r²SCAN predicts that CsCl-type ruthenium monosilicide in Pm-3m (under uniaxial strain of -2.4% in the [111] direction) (remark: without LO-TO splitting) has a highest optical phonon frequency at Γ of 299 1/cm.